Within PBEsol, TiMnPt2 in I4/mmm is found to have a conventional cell volume of 114.9 Å³, a number of formula units Z of 2 and a volume per atom of 14.36 Å³.

Within MS-PBEl, orthorhombic Ba₂SSeTe₂Ti in Immm is found to have a conventional cell volume (14 atoms) of 438.6 Å³.

monoclinic AgBiKNa in P2₁/c was studied in r2SCAN+rVV10, where its conventional cell volume equals 468.2 Å³ and its number of atoms in the cell equals 16.

Within PBEsol, monoclinic Cu₃In₂O₆Sc in C2/m is found to have a conventional cell volume (24 atoms) of 319.6 Å³.

Within PBE+D3(BJ), monoclinic AsBiSb₆Se₁₂ in Pm is found to have a conventional cell volume (Z = 1) of 520.5 Å³ and a volume per atom of 26.03 Å³.

Within r2SCAN+D3(BJ), La2SiBr2 in C2/m is found to have a conventional cell volume of 333.3 Å³ and a number of atoms in the cell of 10.

Within r2SCAN, rhombohedral MoNaO₂ in R-3m is found to have a conventional cell volume (hexagonal axes) of 123.3 Å³ and a number of atoms in the cell of 12.

Within OFR2, hexagonal Au₂MgScSi₂ in P-6m2 is found to have a conventional cell volume of 103.3 Å³, a number of formula units Z of 1 and a volume per atom of 17.22 Å³.

Within r2SCAN+D4, monoclinic AuFHg₂S₂ in P2₁ is found to have a conventional cell volume (Z = 2) of 259.8 Å³ and a volume per atom of 21.65 Å³.

Within r2SCAN+rVV10, trigonal CoS in P-3m1 is found to have a conventional cell volume of 66.32 Å³, a number of atoms in the cell of 4 and a volume per atom of 16.58 Å³.

Within SevenNet-l3i5 (machine-learned potential), tetragonal AuCa₂CuN in P4/mmm is found to have a conventional cell volume (Z = 1) of 93.92 Å³ and a volume per atom of 18.78 Å³.

Within r2SCAN, rhombohedral CoGaMn₂ in R-3m is found to have a conventional cell volume (hexagonal axes) of 312.0 Å³, a number of atoms in the cell of 24 and a volume per atom of 13.00 Å³.